Calculated properties

- orthorhombic AlAgCsF₆ [#62]: r2SCAN mean field temperature 204 K, Curie Weiss temperature -213 K, magnon bandwidth 103 meV, fastest magnon speed 57 km/s, slowest magnon speed 3.4 km/s
- monoclinic ordered Sr₀.₅Ca₀.₅N [#12]: r2SCAN and HSE06 highest polar longitudinal frequency 480 cm-1
- orthorhombic ZnCaSrSbAs [#36]: r2SCAN+rVV10 shifted to the HSE06 gap refractive index at long wavelengths 3.10, electronic permittivity 9.58, refractive index at 589 nm 3.70, birefringence at long wavelengths 0.088, birefringence at 589 nm 0.289, onset of direct absorption at 1 per μm 1.50 eV
- Zr2TaNb2Fe [C2/m]: r2SCAN density of states within about 0.4 eV of the Fermi level 0.829 states/eV per atom, energy of mixing from Zr2Nb3Fe and Zr2Ta3Fe in the R-3m structure 0.673 meV/atom
- tetragonal SnInMg₂Sr [#107]: PBEsol lowest optical phonon at the zone centre (negative if imaginary) 69.55 cm⁻¹, resistivity from phonons at 300 K (in the basal plane) 12.34 μΩ cm, resistivity from phonons at 300 K (along c) 28.91 μΩ cm, electron-phonon coupling constant λ 0.215, electrons' mean free path at 300 K 17.03 nm
- orthorhombic ZnLi₂GeO₄ [#31]: r2SCAN energy above hull 0.0 meV/atom, cohesive energy 4.53 eV/atom, density 4.19 g/cm³
- HfW₂/4H-SiC(0001): r2SCAN with HSE06 band edges (remark: this method failed its lab check) electron barrier 1.12 eV, hole barrier 2.02 eV
- rhombohedral GaInZnO₄ [#160], point defect Mn_Ga: r2SCAN with HSE06 band edges (remark: further charges may be stable) transition level below conduction band (+2/+1) 2.61 eV, transition level above valence band (+1/0) 1.04 eV, transition level below conduction band (+1/0) 1.97 eV